{"compound": "triclinic C20H13ClN2O3S", "space_group": "#2", "method": "r2SCAN+rVV10", "energy above the ground-state hull [meV per atom]": 346, "cohesive energy per atom [eV per atom]": 5.22, "density ρ [g/cm³]": 1.58}
{"compound": "Pd3V2S8", "space_group": "P-3m1", "system": "holes", "method": "r2SCAN+SOC", "remark": "The undoped crystal's own electrons and holes change the coefficient by 10 μV/K or more up to 10¹⁹ per cm³ at 900 K, and the second set's often at heavier doping and lower temperature too. Those values hang on the gap, and on giving electrons and holes the same relaxation time. r2SCAN usually makes a gap too narrow. HSE06 gives these bands a gap of 1.71 eV", "S at carrier concentration 1e+18 cm⁻³ and T = 900 K [μV/K]": 71, "S at carrier concentration 1e+19 cm⁻³ and T = 900 K [μV/K]": 570, "S at carrier concentration 1e+20 cm⁻³ and T = 900 K [μV/K]": 405, "S at carrier concentration 1e+21 cm⁻³ and T = 900 K [μV/K]": 212}